r2SCAN run on Sc2GaAs (scandium gallium arsenide) (Cmcm) finished: absolute value of the nuclear quadrupole coupling constant of arsenic = 31.0 MHz, highest As NQR frequency = 15.5 MHz
r2SCAN run on SrHClF2 (P2_1/m) finished: absolute value of the nuclear quadrupole coupling constant of hydrogen = 0.114 MHz, highest H NQR frequency = 0.085 MHz, principal component of the electric field gradient at the chlorine site = 2.24 ×10²¹ V/m², (V_xx − V_yy)/V_zz at the Cl site = 0.49, absolute value of the nuclear quadrupole coupling constant of chlorine = 4.43 MHz, highest Cl NQR frequency = 2.30 MHz